First-principles data

compound, symmetry, system, method, Sommerfeld constant [mJ/(mol K²)]
WRh2, "Immm, no. 71", -, PBEsol+DMFT, 7.266
ZnV2Se4, "C2/m, no. 12", +1% biaxial strain in the (001) plane, PBEsol+DMFT, 26.103
HfTiAg2, P4mm, "(110) surface, 4.7 Å film", PBEsol+DMFT, 21.192
gamma′-AlCo3, -, +1.5% biaxial strain in the (001) plane, PBEsol+DMFT, 41.40
SnMoS2Te2, "P-6m2, no. 187", -, PBEsol+DMFT, 2.352
Nb3WO8, R3m, -, PBEsol+DMFT, 40.67
MnW3B8, Pm, -, PBEsol+DMFT, 18.74
AgCo4, "I4/m, no. 87", +3% biaxial strain in the (001) plane, PBEsol+DMFT, 103.35
Hf2NbIn, "P4/mmm, no. 123", -, PBEsol+DMFT, 8.672
LuNiGa, P-6m2, -, PBEsol+DMFT, 5.322
NiIn2, "I4/mcm, no. 140", -, PBEsol+DMFT, 3.234
TiWO3, "C2/m, no. 12", "(100) slab, 10.4 Å film", PBEsol+DMFT, 6.150